crystal, space group, case, method, remark, result
Al2SnSi3O11, P1, -, SevenNet-l3i5+D3(BJ) (machine-learned potential), -, average volume per atom 13.6 Å³ per atom
monoclinic ordered Cd0.5Hg0.5S0.5Te0.5, Pm, "neutral Te antisite on the S site (next to 2 Cd and 2 Hg), relative to the pure elements, supercell of 24 atoms", rev-vdW-DF2, doubtful: it includes the strain energy of another functional's geometry, energy of formation 0.71 eV
monoclinic GaCr5S8, Cm, -, r2SCAN, -, D_calc 3.80 g cm⁻³
trigonal Ta2SiSeTe, P3m1, -1% axial strain in the [1-100] direction, rev-vdW-DF2, -, average volume per atom 21.6 Å³ per atom
La2Ru3IrGe4, P-4m2, -, r2SCAN, -, σ_abs/V for a small spherical nanoparticle in water at λ = 400–700 nm 15 μm²/μm³; σ_abs/V for a small spherical nanoparticle in water at λ = 700–1350 nm 7.1 μm²/μm³
orthorhombic Ti3PdSb7, Pnma, -, r2SCAN, -, bulk modulus K 94 GPa
orthorhombic Ca2Pd2Bi, Immm, -, r2SCAN, -, bulk modulus K 66 GPa
hexagonal TiReSi, P-62m, -, r2SCAN, -, V_zz at the Ti nucleus 3.16 ×10²¹ V/m²; electric field gradient asymmetry η at the titanium nucleus 0.66; Ti quadrupolar coupling constant C_Q (absolute value) 18.8 MHz; highest Ti NQR frequency 3.85 MHz; V_zz at the Re nucleus 13.0 ×10²¹ V/m²; electric field gradient asymmetry η at the rhenium nucleus 0.23
amorphous C76B14Si10 at 2.551 g/cm³, -, -, r2SCAN+rVV10, a learned potential made the glass, Young's modulus 309 GPa; mean coordination 3.48; bond length (mean) 1.608 Å; E_form 0.492 eV atom⁻¹; P 0.91 GPa
monoclinic Ba2NiAs2, C2/m, -, r2SCAN+rVV10, -, density of states at the Fermi level 0.63 per eV per atom
triclinic Mn3OF5, P-1, -, HSE06, -, magnitude of the largest Mn magnetic moment within atomic spheres 4.20 μB
monoclinic C7H7ClCoN2O4, C2/c, -, r2SCAN+rVV10, -, m_e* 11.00 mₑ
C54 TiSi2, Fddd, (001) surface, r2SCAN, -, surface formation energy 2.00 J/m²
monoclinic La(SeO4)F, C2/m, -, r2SCAN, -, stiffness coefficient c46 -0.2 GPa
triclinic Mn13Ge2, P-1, -, r2SCAN, -, density of states at the Fermi level 0.52 per eV per atom
tetragonal Y5Al2Bi, I4/mcm, -, r2SCAN, -, enthalpy of formation -0.55 eV atom⁻¹
tetragonal Rb3LiMn2InF11, P4/nmm, -, r2SCAN+U, -, D_calc 4.46 g cm⁻³
orthorhombic BaGe6N8, Imm2, -, r2SCAN, signs depend on the cell's orientation, electrooptic constant r23 -1.64 pm/V; electrooptic constant r13 -1.34 pm/V; electrooptic constant r33 1.07 pm/V; electrooptic constant r42 -0.94 pm/V; electrooptic constant r51 -0.09 pm/V
orthorhombic Ca3Tl5, Cmcm, -, r2SCAN, -, bulk modulus K 37 GPa
triclinic C32H28N6NiO4, P-1, -, r2SCAN+rVV10, -, site-projected magnetic moment of Ni 1.61 μB
PtS2F2, C2/m, on the lattice of NiS2F2, r2SCAN+rVV10, -, average nearest-neighbor distance 1.960 Å; average distance from the Pt site to its 4 nearest neighbors 2.018 Å
alpha-LaS2, P21/c, -, GW (G0W0@r2SCAN), -, calculated band gap E_g 1.58 eV
monoclinic C16H10CoN12, C2/m, -, r2SCAN+rVV10, has imaginary modes, maximum imaginary frequency in the phonon spectrum (given as negative) -157 cm⁻¹; largest phonon frequency in the Brillouin zone 3301 cm⁻¹; frequency of the highest longitudinal optical (LO) mode at the Γ point 3301 cm⁻¹
orthorhombic YPdZn2Al, Imm2, -, LDA, -, average volume per atom 17.2 Å³ per atom